First-principles data

With r2SCAN+rVV10, we obtain for NaBiP2S6 [R3] a unit-cell volume (hexagonal axes) of 704.7 Å³ and a number of atoms in the cell of 30.

With r²SCAN, we obtain for Pd6InSb2 [P-62m] a unit-cell volume of 154.6 Å³ and a number of formula units Z of 1.

Calculations on HfMnNiZn2Ge4 [P3m1] with r²SCAN yield a unit-cell volume of 1301 Å³ and a number of formula units Z of 8.

Calculations on Y2MoO6 [C2] with r2SCAN+U yield a unit-cell volume (54 atoms) of 702.0 Å³ and a volume per atom of 13.00 Å³.

With HSE, we obtain for La4PtCu2Pd [Pmm2] a unit-cell volume of 206.4 Å³ and a number of atoms in the cell of 8.

With DFT-LDA, we obtain for alpha-Ti a unit-cell volume (2 atoms) of 32.23 Å³.

With PET-OMat-S (machine-learned potential), we obtain for Au3GaSe4 [I-42m] a unit-cell volume (16 atoms) of 412.3 Å³.

Calculations on CdTe with r²SCAN yield a unit-cell volume (8 atoms) of 279.6 Å³.

With GGA-PBEsol, we obtain for LuZr [Cm] a unit-cell volume of 393.7 Å³ and a number of atoms in the cell of 16.

Calculations on CdHgTiSe4 [I-4] with PET-MAD-S 1.6 (machine-learned potential) yield a unit-cell volume (14 atoms) of 392.4 Å³.

Calculations on FeSbTe [P2_1/c] with r²SCAN yield a unit-cell volume of 256.3 Å³ and a number of formula units Z of 4.

With r²SCAN, we obtain for BaYb2O4 [Pnma] a unit-cell volume of 419.2 Å³ and a number of formula units Z of 4.

Calculations on Sc2CdSi2 [P4/mbm] with MS0 yield a unit-cell volume (Z = 2) of 185.8 Å³.

With GGA-PBEsol, we obtain for Rb2SCl6 [Fm-3m] a unit-cell volume of 950.8 Å³ and a number of atoms in the cell of 36.

With MACE-MPA-0 (machine-learned potential), we obtain for BeZn2 [Amm2] a unit-cell volume (12 atoms) of 148.4 Å³.

With r2SCAN-L, we obtain for ZrWMo [I4mm] a unit-cell volume of 107.0 Å³ and a number of atoms in the cell of 6.

With vdW-DF-cx, we obtain for TlAlSb2 [P-4m2] a unit-cell volume of 134.4 Å³ and a number of atoms in the cell of 4.

With HSE12, we obtain for GaB2Sb3 [P3m1] a unit-cell volume (Z = 1) of 126.6 Å³.

Calculations on CaCd2 [I4/mmm] with PET-OMat-S (machine-learned potential) (remark: doubtful: it relaxed to a cell whose proportions differ from the given one's by over 8%) yield a unit-cell volume (Z = 2) of 160.4 Å³.

Calculations on Mg2PdZn [P4/mmm] with r²SCAN yield a unit-cell volume (Z = 1) of 65.84 Å³ and a volume per atom of 16.46 Å³.

Calculations on BaOs2B2 [I4/mmm] with GGA-PBEsol yield a unit-cell volume (Z = 2) of 179.4 Å³.

Calculations on Heusler Fe2TiGe with GGA-PBEsol yield a unit-cell volume (Z = 4) of 186.4 Å³.

With r²SCAN, we obtain for ScPt [R-3m] a unit-cell volume (hexagonal axes, 48 atoms) of 928.3 Å³ and a volume per atom of 19.34 Å³.

Calculations on α-MgH2 with r²SCAN yield a unit-cell volume of 59.79 Å³ and a number of formula units Z of 2.